Formula, Space group, Theory, Remark, Result
Cd6S5Se, R3m, Stillinger-Weber (force field), -, "volume of the unit cell (hexagonal axes, 36 atoms) 910.5 Å³"
CaCdOSe, "P6_3mc, #186", GGA-PBEsol, -, volume of the unit cell 163.9 Å³; number of formula units Z 2
La2Ir4GaPb3, P-4m2, SevenNet-0 (machine-learned potential), doubtful: it relaxed to a cell whose proportions differ from the given one's by over 8%, volume of the unit cell (10 atoms) 227.6 Å³
AgCuGa, P-6m2, r²SCAN, -, volume of the unit cell 44.47 Å³; number of formula units Z 1
KFeHgAs, "P4/nmm, #129", r²SCAN, -, volume of the unit cell 209.8 Å³; number of formula units Z 2
Cs2LiInCl6, P-3m1, r²SCAN+rVV10, -, volume of the unit cell 277.7 Å³; number of atoms in the cell 10; volume per atom 27.77 Å³
AgSn2, "C2/m, #12", r²SCAN, -, volume of the unit cell (12 atoms) 284.4 Å³
Ca3La5Se8, "R-3m, #166", r²SCAN+rVV10, -, "volume of the unit cell (hexagonal axes, Z = 3) 1308 Å³"